DFT results

* Fe3B (#121): DFT-PBEsol cell volume V (Z = 8) 294.5 Å³
* Rb2Cu2ZrS4 (#12): DFT-PBEsol conventional cell volume 379.8 Å³, number of atoms in the cell 18
* Li2TiN2 (#164): DFT-HSE06 unit-cell volume (5 atoms) 43.19 Å³, volume per atom 8.639 Å³
* GaOF (#65): DFT-HSE06 unit cell volume (Z = 4) 127.2 Å³
* CuNiTe2O8 (P21/c): DFT-HSE06 cell volume V 267.8 Å³, number of formula units Z 2
* AlIn5P2As3Sb (#8): DFT-r2SCAN volume of the unit cell (24 atoms) 659.5 Å³
* Cs2HgCrS4 (#82): DFT-PBE unit cell volume (Z = 2) 505.1 Å³
* Cs2AgRhF6 (#225): DFT-r2SCAN volume of the conventional unit cell 691.1 Å³, number of atoms in the cell 40
* C15 ScIr2 (#227): DFT-PBE volume of the unit cell 405.6 Å³, number of formula units Z 8
* In2Ga6AsP3Sb4 (#42): DFT-HSE06 conventional cell volume (64 atoms) 1674 Å³, volume per atom 26.15 Å³
* SrSiF6 (#148): DFT-r2SCAN cell volume (hexagonal axes) 328.8 Å³, number of atoms in the cell 24
* Zr3IrGa5 (#189): MS-PBEl unit-cell volume (Z = 1) 155.5 Å³, volume per atom 17.27 Å³
* Mg(ClO4)2 (#147): vdW-DF-cx volume of the conventional unit cell (11 atoms) 151.4 Å³
* Hf3SiO8 (#215): PET-OMAD-S+D3(BJ) (machine-learned potential) conventional cell volume 121.4 Å³, number of formula units Z 1, volume per atom 10.11 Å³
* Al2C (P-3m1): DFT (LDA) volume of the conventional unit cell (3 atoms) 35.83 Å³
* Pd3SnO8 (P2/m): DFT-r2SCAN cell volume V 456.1 Å³, number of formula units Z 3, volume per atom 12.67 Å³
* AgMo (Cmme): DFT-PBEsol conventional cell volume 128.0 Å³, number of atoms in the cell 8, volume per atom 16.00 Å³
* GeWO5 (#2): r2SCANh unit cell volume (14 atoms) 145.2 Å³
* La3Ga5SiO14 (#143): r2SCANh volume of the conventional unit cell (Z = 1) 293.0 Å³
* LiZnN (F-43m): DFT-r2SCAN volume of the unit cell 115.1 Å³, number of atoms in the cell 12
* ordered Ta0.5Nb0.5Ir3 (#123): DFT-r2SCAN unit cell volume (8 atoms) 118.5 Å³
* HfSnGe2Si4O16 (C2): DFT-PBE volume of the conventional unit cell (48 atoms) 813.5 Å³
* W2MoC2Si (#8): rev-vdW-DF2 unit cell volume (Z = 2) 143.8 Å³
* KCeCl3 (#62): r2SCAN+U volume of the conventional unit cell (Z = 4) 603.6 Å³